Computed values

Formula & Space group & Method & Result \\
\hline
AgGaOS & P3m1 & MACE-MPA-0 (machine-learned potential) & unit cell volume 69.46 Å³; number of atoms in the cell 4; volume per atom 17.36 Å³ \\
TiNi$_2$Al & Fm$\bar{3}$m & LDA & cell volume V (16 atoms) 192.1 Å³; volume per atom 12.01 Å³ \\
LiTh$_2$N$_3$ & Immm & r²SCAN+rVV10 & cell volume V (Z = 2) 172.7 Å³ \\
Ni$_5$Ge$_4$O$_{13}$ & C2 & r²SCAN+U & unit-cell volume 499.8 Å³; number of formula units Z 2; volume per atom 11.36 Å³ \\
ordered Al$_{0.5}$In$_{0.5}$GaO$_3$ & Cm & MACE-MPA-0 (machine-learned potential) & unit cell volume 233.6 Å³; number of atoms in the cell 20 \\
NbMoCN & P3m1 & SevenNet-l3i5 (machine-learned potential) & volume of the unit cell (Z = 1) 44.22 Å³ \\
Hf$_3$Zr$_3$MnBi$_2$ & P$\bar{6}$2m & r2SCAN & conventional cell volume 199.8 Å³; number of formula units Z 1 \\
ordered Cd$_{0.25}$Zn$_{0.75}$S & Amm2 & PBEsol & cell volume 328.3 Å³; number of atoms in the cell 16 \\
SnGeO$_4$ & Cmmm & r2SCAN & volume of the conventional unit cell 128.7 Å³; number of formula units Z 2 \\
zinc monoxide (ZnO) & F$\bar{4}$3m & PBEsol & cell volume V (8 atoms) 94.74 Å³; volume per atom 11.84 Å³ \\
Ca$_2$HgO$_2$Br$_2$ & C2/m & MACE-MPA-0+D3(BJ) (machine-learned potential) & volume of the unit cell 294.6 Å³; number of atoms in the cell 14; volume per atom 21.04 Å³ \\
Sc6Au5 & Immm & r2SCAN & unit-cell volume (Z = 2) 452.5 Å³ \\